HSEsol predicts that ordered Sn0.1Ge0.3Si0.6 (space group I-4m2) has a theoretical lowest direct bandgap of 0.787 eV.

r2SCAN+rVV10 predicts that ScYCa2Te4 (space group P2/m) has a Ca 3d PDOS at E_F (states/eV/Ca atom) of 0.29, an Y 4d PDOS at E_F (states/eV/Y atom) of 0.99, a Sc 3d PDOS at E_F (states/eV/Sc atom) of 1.77, a Te 5s PDOS at E_F (states/eV/Te atom) of 0.004 and a Te 5p PDOS at E_F (states/eV/Te atom) of 0.059.

HSE06 predicts that Al incorporated on the Si sublattice (AlSi) (next to 3 Ge and 1 Si) in Sn3Ge2Si2 (space group P1) (1 in 8) has a substitution energy of -0.1 eV.

r2SCAN predicts that ordered Cu2GeTe0.5S0.5Se2 (space group Cm) (1 + 1 superlattice) has a mean interatomic distance between sulfur and its 4 nearest neighbouring atoms of 2.334 angstrom and a mean interatomic distance between tellurium and its 4 nearest neighbouring atoms of 2.584 angstrom.

r2SCAN gives CuCo4Ti3 (space group P4/mmm) a shear modulus G of 91 GPa and a Young's modulus E of 231 GPa.

r2SCAN+rVV10 predicts that a Nb2CSe2(0001) slab (space group P-3c1) has a specific surface energy of 0.2 J/m².

r2SCAN predicts that a GaZr(103) slab (space group I41/amd) (Zr termination above Zr and 2 Ga) has a vacuum work function of 3.9 eV.

r2SCAN+rVV10 predicts that a Mn2Cr2Mo(107) slab (space group I4/mmm) has a specific surface energy of 2.6 J/m².

r2SCAN predicts that WLa2O5 (space group P42/m) has an E_form of -3.1 eV per atom.

r2SCAN predicts that IrGdSi3 (space group I4mm) has a shear modulus G of 67.8 GPa, a Young's modulus E of 175 GPa, a Poisson ratio of 0.29, a ρ of 8.38 g/cc, a modulus of hydrostatic compression of 136 GPa and an A^U of 0.04.

r2SCAN+U+rVV10 gives VRbCl3 (space group P63/mmc) a distance to the convex hull of 0.0 meV atom⁻¹ and a ρ of 3.20 g/cc.

r2SCAN predicts that Sc5Ir4Au (space group P4/mmm) has a DOS at the Fermi level (SOC included) of 0.24 per eV per atom.

r2SCAN predicts that the 151Eu Mössbauer parameters of EuRbO2 (space group R-3m) has a Eu isomer shift relative to EuF3 of 1.3 mm/s.

TPSS predicts that PtCo3N (space group Pm-3m) has a D(E) averaged from about 0.2 eV below to about 0.2 eV above E_F of 0.976 states/eV per atom, a spin polarization ratio near the Fermi energy of -72.09 % and a maximum local spin moment of 1.567 Bohr magnetons.

HSE06 predicts that the Hg vacancy (VHg) in HgMg2Se3 (space group Cc) (remark: further charges may be stable) has a (+2/0) transition level above the valence band of 0.84 eV, a (+2/0) transition level below the conduction band of 1.36 eV, a (0/−2) transition level above the valence band of 1.00 eV and a (0/−2) transition level below the conduction band of 1.20 eV.

r2SCAN+rVV10 gives Na3MnTi2Te6 (space group C2/m) a modulus of the Mn atomic spin moment with SO coupling of 4.37 Bohr magnetons, a modulus of the Ti atomic spin moment with SO coupling of 0.68 Bohr magnetons and a spin contribution to the total magnetic moment with SOC of 6.02 μB per formula unit.